First-principles data

Nb2NiAl3 (R-3m) by N12 => volume of the unit cell (hexagonal axes) 259.5 Å³, number of atoms in the cell 18, volume per atom 14.42 Å³
rutile CrO2 (P42/mnm) by HSE06 => volume of the unit cell (Z = 2) 55.74 Å³, volume per atom 9.290 Å³
hexagonal SnTe (tin monotelluride) (P6₃mc, hexagonal) by r²SCAN+rVV10 => conventional cell volume (4 atoms) 160.6 Å³
tetragonal V₆MnRu intermetallic (P4/mmm, tetragonal) by PBEsol => unit cell volume (8 atoms) 99.90 Å³
rhombohedral rubidium lithium lanthanum chloride (RbLi₂LaCl₆) (R3̄, rhombohedral) by r2SCAN => unit-cell volume (hexagonal axes, Z = 3) 924.6 Å³
orthorhombic HfMn₆Ga₆ intermetallic (Imm2, orthorhombic) by r2SCAN => cell volume (26 atoms) 389.5 Å³
monoclinic potassium sodium aluminum arsenide (KNa₅AlAs₃) (C2/m, monoclinic) by r2SCAN => conventional cell volume (40 atoms) 998.0 Å³
orthorhombic PdSn by r2SCAN => conventional cell volume (8 atoms) 156.2 Å³
cubic CaB₆ (calcium boride) (Pm3̄m, cubic) by r2SCAN => volume of the unit cell (7 atoms) 70.77 Å³
LBO (LiB3O5) (Pna21) by MS2 => unit-cell volume (36 atoms) 318.2 Å³, volume per atom 8.840 Å³
monoclinic Ge₁₁Sn (Cm, monoclinic) by GFN1-xTB (tight binding) => cell volume V 598.1 Å³, number of formula units Z 2
B2 TmCd by revTPSS => unit cell volume (Z = 1) 48.32 Å³
orthorhombic CuSn₄ intermetallic (Ccce, orthorhombic) by PBEsol => unit-cell volume (20 atoms) 466.7 Å³
monoclinic palladium nickel silicide (PdNiSi₂) (P2₁/m, monoclinic) by PBE => volume of the unit cell 109.5 Å³, number of formula units Z 2
cubic Pd₁₂Cu₃Sn₄ intermetallic (I4̄3d, cubic) by r2SCAN => cell volume 1192 Å³, number of atoms in the cell 76
monoclinic AgSb₂O₆ (C2/c, monoclinic) by r2SCAN => unit-cell volume 463.7 Å³, number of atoms in the cell 36, volume per atom 12.88 Å³
fcc ruthenium metal by PBE => unit cell volume 55.86 Å³, number of atoms in the cell 4, volume per atom 13.97 Å³
Hg2Mg2S3Se (P3m1) by PBE => unit cell volume (8 atoms) 207.5 Å³
tetragonal potassium azide (I4/mcm, tetragonal) by r2SCAN => volume of the unit cell (Z = 4) 261.1 Å³, volume per atom 16.32 Å³
β-antimony(III,V) oxide by SevenNet-0 (machine-learned potential) => unit cell volume (24 atoms) 327.6 Å³, volume per atom 13.65 Å³
tetragonal strontium lanthanum cobalt nitride (Sr₃La₆Co₂N₉) (I4/mmm, tetragonal) by PBE => volume of the unit cell (Z = 2) 735.6 Å³
cubic sodium silver lithium sulfide (NaAg₃Li₄S₄) (P4̄3m, cubic) by SevenNet-0 (machine-learned potential) => volume of the conventional unit cell (Z = 1) 225.5 Å³, volume per atom 18.80 Å³
tetragonal Sc₂ZrPd intermetallic (P4/mmm, tetragonal) by PET-OMAD-S (machine-learned potential) => unit cell volume 79.93 Å³, number of formula units Z 1, volume per atom 19.98 Å³
KRbAgAlF6 (F-43m) by PBEsol => unit cell volume 597.7 Å³, number of formula units Z 4